B2Fe5TaZr2 (P4/mbm, tetragonal) by r2SCAN meta-GGA => unit cell volume (Z = 2) 236.8 Å³, volume per atom 11.84 Å³
BCaLiN2 (P4/nmm, tetragonal) by r2SCAN meta-GGA => volume of the unit cell 124.9 Å³, number of atoms in the cell 10
SbSe (P-3m1) by HSE06+D3(BJ) => unit cell volume 311.7 Å³, number of formula units Z 6
2H-copper(I) gallium oxide (P63/mmc, hexagonal) by PBE+D4 => volume of the unit cell (Z = 2) 89.52 Å³, volume per atom 11.19 Å³
Br4CsF2TlV (I-4m2, tetragonal) by r2SCAN meta-GGA => cell volume V (Z = 2) 545.9 Å³
NiAs-type platinum monobismuthide by DFT-LDA => volume of the conventional unit cell (Z = 2) 89.91 Å³
Ag8Pd (I4/mmm, tetragonal) by HSE06 hybrid DFT => cell volume V (Z = 2) 312.3 Å³, volume per atom 17.35 Å³
FeP2O6 (C2/c) by r2SCAN+U => volume of the conventional unit cell (72 atoms) 877.7 Å³
titanium(IV) oxide (P6222, hexagonal) by DFT (PBEsol) => unit cell volume 177.6 Å³, number of atoms in the cell 9
Co2CdZnO4 (Cm) by PET-OMat-S (machine-learned potential) (remark: not the ground state) => conventional cell volume 214.6 Å³, number of formula units Z 2, volume per atom 13.41 Å³
Cs2Ge2Mn2O7 (P-31m, trigonal) by PBE+U => unit cell volume (13 atoms) 193.8 Å³
CoNiO2 (P21/m, monoclinic) by r2SCAN meta-GGA => cell volume 76.88 Å³, number of atoms in the cell 8
BCLaNi (P4/nmm, tetragonal) by r2SCAN meta-GGA => volume of the unit cell 111.0 Å³, number of atoms in the cell 8
Bi2CdS4 (C2/m, monoclinic) by DFT (PBEsol) => unit cell volume (28 atoms) 670.0 Å³, volume per atom 23.93 Å³
AuCo3Sn6 (R-3m, rhombohedral) by PET-OMat-S (machine-learned potential) => unit cell volume (hexagonal axes, Z = 3) 597.2 Å³
CrCu2NiO4 (P2/c, monoclinic) by PBE+U => unit-cell volume 181.9 Å³, number of formula units Z 2, volume per atom 11.37 Å³